Simulation summary

r2SCAN+U+rVV10 gives Cs2BaMnBr6 in Fm-3m a distance to the next valence band of its spin of 0.00 eV. r2SCAN+U predicts that Ba2PuHfO6 in R-3 has an energy above hull of 17 meV/atom and a density of 8.36 g/cm³. r²SCAN gives PrNiP in P6_3/mmc a mean Bader charge (Pr) of 1.60 e, a mean Bader charge (Ni) of -0.38 e and a mean Bader charge (P) of -1.22 e. r2SCAN+rVV10 gives Tl2PdICl3 in Amm2 a hole mass (along a) of 0.49 m_e, a hole mass (along b) of 0.52 m_e and a hole mass (along c) of 1.1 m_e. r2SCAN+rVV10 with HSE06 band edges gives P-4m2 Ga2AsP(100) [zincblende (110)] on I-42d CuInS2(110) a valence offset (film less substrate) of 0.399 eV and a conduction offset (film less substrate) of 0.970 eV. r2SCAN+rVV10 gives C23H12OS2 in C2 an energy above hull of 226 meV/atom, a cohesive energy of 5.58 eV/atom and a density of 1.59 g/cm³. HSE06 gives Sr2Ir in Fm-3m a density of states within about 0.2 eV of the Fermi level of 0.806 states/eV per atom and a mean Fermi velocity of 4.049 10⁵ m/s. PET-OMat-S (machine-learned potential) gives Pt6InSb in P4/mmm (remark: without LO-TO splitting) a highest zone-center phonon of 165 cm-1. r²SCAN gives ZrNiPdGa in F-43m a reflectance (450 nm) of 43 %, a reflectance (550 nm) of 44 %, a reflectance (633 nm) of 44 % and a reflectance (650 nm) of 42 %. PBEsol gives Co6Zn3SiGe2 in Cmmm (remark: doubtful: it relaxed to a cell whose proportions differ from the given one's by over 8%) a volume of 11 Å³/atom. r2SCAN with HSE06 band edges gives a sodium monovacancy (V_Na) in Na2Ca3B5O8(SO4)2(OH)2Cl in C2/c (in the growth limit that most favours this defect) (remark: further charges may be stable) a formation energy with Fermi level in mid gap of -0.20 eV. r²SCAN gives Na2LiGaF6 in P21/c an electron effective mass of 0.64 m_e. r²SCAN predicts that the (110) surface plane of CaPt4Au in F-43m (half a layer of Pt termination above CaPt2Au) has a surface energy of 1.4 J/m2. r²SCAN predicts that GaGe2Sb in R3m has a formation energy of -0.1 eV/atom. Boltzmann equation in r2SCAN+U gives double perovskite Ca2FeWO6 a share of the lattice thermal conductivity that is tunnelling between modes at 300 K by the Boltzmann equation in r2SCAN+U of 12.76 % and a mean width of the phonons, as a share of their frequency, at 300 K by the Boltzmann equation in r2SCAN+U of 2.50 %. a dielectric-dependent hybrid + SOC gives SrZr0.5Sn0.5O3/KTaO3 on SrZr0.5Sn0.5O3(001) a hole barrier from the first layer into the second of -0.666 eV, a calculated first layer's gap of 6.703 eV and a calculated second layer's gap of 3.592 eV. r²SCAN gives cubic rubidium hexafluorotitanate a calculated band gap of 5.7 eV. r²SCAN predicts that BaCoAm2S5 in I4/mcm has a states at the Fermi level of 0.76 per eV per atom. r2SCAN+rVV10 with HSE06 band edges predicts that Fm-3m ZrO2(111) on R-3m LiRhO2(0001) has a valence offset (film less substrate) of -3.55 eV and a conduction offset (film less substrate) of -1.94 eV. r²SCAN predicts that AgSbOS in P21 has an energy above hull of 93 meV/atom, a cohesive energy of 3.42 eV/atom, a density of 5.34 g/cm³ and a formation energy with spin-orbit coupling of -0.611 eV/atom. r²SCAN gives the (100) surface plane of La4RuAu3 in Pm (half a layer of LaAu termination above La and, on the other side, half a layer of LaAu termination above Au) a mean surface energy of 0.92 J/m² and a mean tensile surface stress averaged over directions of 0.9 N/m. r²SCAN predicts that Sr2AgRuO6 in R3 has a shear modulus of 31.1 GPa, a Young's modulus of 84.7 GPa, a Poisson ratio of 0.36, a density of 6.03 g/cm³, a hydrostatic bulk modulus of 99.7 GPa and a universal anisotropy index of 0.43. r2SCAN+rVV10 shifted to the HSE06 gap gives Pb4Sb6S13 in C2/m a calculated onset above band gap of 0.17 eV, an onset of direct absorption at 10 per μm of 2.20 eV, a direct absorption at 589 nm of 7.9 per μm and an efficiency of an ideal solar cell 0.5 μm thick by direct absorption of 27.8 %. r²SCAN predicts that MgLaNi4 in F-43m (+3% (001) biaxial strain) has a density of states within about 0.2 eV of the Fermi level of 0.924 states/eV per atom, an energy relative to the unstrained cell of 11.33 meV/atom and a mean in-plane stress, positive in tension of 4.088 GPa.